formula  symmetry  case  method  result
tetragonal Ge4 La2 Rh3 Ta1  #115  -  r2SCAN  N(EF) 0.65 per eV per atom
trigonal Hf4 S9 Te1 Zr1  #156  -0.5% biaxial strain in the (0001) plane  r2SCAN+D3(BJ)  average DOS within approximately ±0.4 eV of the Fermi level 0.167 states/eV per atom; total energy per atom referenced to zero strain 0.663 meV atom⁻¹; mean in-plane stress (negative in compression) -0.793 GPa
tetragonal Co1 Ir2 Ti3  #123  -  r2SCAN  N(EF) 0.69 per eV per atom
HfMn  Fd-3m  -  r2SCAN  N(EF) including spin-orbit coupling 0.71 per eV per atom; E_coh with spin-orbit coupling 4.76 eV atom⁻¹
SrCaMgTeO6  Cm  -  PBEsol  electron band mass 0.49 m_0
SrLaAgSe3  Cmcm  -  r2SCAN+rVV10  formation energy -1.8 eV atom⁻¹
orthorhombic Bi3 Y1  #25  -  r2SCAN+rVV10  imaginary part of the dielectric constant due to interband transitions at 3 eV 14; imaginary part of the dielectric constant due to interband transitions at 5 eV 7.6
triclinic H1 O10 P3 Pr1 Rb1  #2  -  r2SCAN  hole effective mass at 6° from the a axis 4.7 m_0; mh* (13° from c*) 9.3 m_0; hole effective mass at 6° from the normal to the ac plane 26 m_0